Compound; Symmetry; Method; Remark; Result
KBa2SrCrTiRu2O12; P21/m; r²SCAN; -; "cell volume 517.6 Å³; number of formula units Z 2"
Be₃MgN₄Si; P4₂/m, #84; HSE; -; cell volume (Z = 4) 292.3 Å³
Cl₂HZr₂; C2/m, #12; optB86b-vdW; -; cell volume (Z = 4) 358.8 Å³
GeP₂PbS₆; P2₁, #4; HSE06+D3; -; cell volume (Z = 2) 436.8 Å³
HgK₂Se₄Sn; I4̄2m, #121; r2SCAN+rVV10; -; "cell volume 448.5 Å³; number of formula units Z 2"
BCl₅H₃NSiSn; P2₁/m, #11; r2SCAN+rVV10; -; "cell volume 500.2 Å³; number of formula units Z 2; volume per atom 20.84 Å³"
ordered ZrSe₀.₂₅Te₁.₇₅; P3m1, #156; LDA; -; "cell volume 339.4 Å³; number of atoms in the cell 12"
Ba₃O₉Sn₂Zr; P4/mmm, #123; GGA-PBE; -; "cell volume 221.5 Å³; number of formula units Z 1; volume per atom 14.77 Å³"
Mg₂Sb; I4/mmm, #139; vdW-DF2; -; cell volume (Z = 4) 308.6 Å³
fluorite-type NiSi₂; -; SevenNet-0 (machine-learned potential); -; cell volume (12 atoms) 160.8 Å³
O₈TiZr₃; I4̄2m, #121; HSE; -; "cell volume 263.3 Å³; number of formula units Z 2"
Zn2SO; P4/mmm; GGA-PBEsol; -; "cell volume 51.44 Å³; number of atoms in the cell 4"
Mg₉YZn₃; C2/m, #12; r²SCAN; -; cell volume (26 atoms) 536.1 Å³
Fe₃O₆V; P1, #1; r2SCAN+U; -; "cell volume 441.6 Å³; number of atoms in the cell 40; volume per atom 11.04 Å³"
Al5Ni; P4/mmm; OFR2; -; "cell volume 86.81 Å³; number of atoms in the cell 6"
MnNiP; P6̄2m, #189; TPSS; -; "cell volume (Z = 3) 100.1 Å³; volume per atom 11.12 Å³"
CrMg₁₄MnO₁₆; Pmmm, #47; r2SCAN+U; -; cell volume (32 atoms) 304.6 Å³
Mn₂Sb₂Yb; P3̄m1, #164; HSE; not the ground state; "cell volume 138.9 Å³; number of formula units Z 1"
AlBa₂BiO₆; Fm3̄m, #225; HSE; -; "cell volume 531.4 Å³; number of atoms in the cell 40; volume per atom 13.29 Å³"
B₄Mo; P6₃/mmc, #194; GGA-PBEsol; -; "cell volume (10 atoms) 81.34 Å³; volume per atom 8.134 Å³"
HfTa2WC4; Pmm2; PET-OMAD-S (machine-learned potential); -; "cell volume 88.25 Å³; number of formula units Z 1"
Mg₄S₃Te; Cm, #8; r²SCAN; -; "cell volume 400.7 Å³; number of formula units Z 2"
InPd₆Sm; Fm3̄m, #225; r²SCAN; -; "cell volume 537.3 Å³; number of formula units Z 4"
PaAs; Fm-3m; r2SCAN+rVV10; -; cell volume (8 atoms) 191.3 Å³